Ba<sub>2</sub>ScO<sub>3</sub>F (P4/nmm, No. 129)
functional: GGA-PBE
total magnetic moment: 0.00 μB/formula unit

full-Heusler Co<sub>2</sub>FeGa
functional: GGA-PBEsol
total magnetic moment: 4.99 μB/formula unit

Li<sub>2</sub>CuCo(PO<sub>4</sub>)<sub>2</sub> (P2<sub>1</sub>/m, No. 11)
functional: r2SCAN+U
total magnetic moment: 0.00 μB/formula unit

Cu8FeCo (Cmmm)
functional: GGA-PBEsol
remark: another spin order may be lower
total magnetic moment: 4.22 μB/formula unit

K2TiH5 (P4/mmm)
functional: r²SCAN
total magnetic moment: 0.00 μB/formula unit

Sb<sub>2</sub>Ni<sub>2</sub>Ga<sub>2</sub>O<sub>9</sub> (Pbam, No. 55)
functional: PBE+U
remark: another spin order may be lower
total magnetic moment: 2.79 μB/formula unit

SiTeS (C2/m)
functional: r2SCAN+rVV10
total magnetic moment: 0.00 μB/formula unit

CsLuO<sub>2</sub> (P6<sub>3</sub>/mmc, No. 194)
functional: HSE
total magnetic moment: 0.00 μB/formula unit

Tm<sub>2</sub>PdPt<sub>5</sub>B<sub>2</sub> (P4mm, No. 99)
functional: GGA-PBE
remark: 4f moments left out
total magnetic moment: 0.00 μB/formula unit

MnFe3Al2 (Cmmm)
functional: r²SCAN
total magnetic moment: 10.3 μB/formula unit

BaPbScTiO<sub>6</sub> (F-43m, No. 216)
functional: revTPSS
total magnetic moment: 0.00 μB/formula unit

SrMo<sub>2</sub>O<sub>6</sub> (Pnma, No. 62)
functional: r²SCAN
total magnetic moment: 0.00 μB/formula unit

PbSO<sub>4</sub> (I4<sub>1</sub>/amd, No. 141)
functional: r²SCAN
total magnetic moment: 0.00 μB/formula unit

Th<sub>2</sub>GeS (P4/nmm, No. 129)
functional: GGA-PBE
total magnetic moment: 0.00 μB/formula unit

TlHCO<sub>2</sub> (Cmcm, No. 63)
functional: r²SCAN
total magnetic moment: 0.00 μB/formula unit

Na<sub>2</sub>HgSiO<sub>4</sub> (I-4, No. 82)
functional: r²SCAN
total magnetic moment: 0.00 μB/formula unit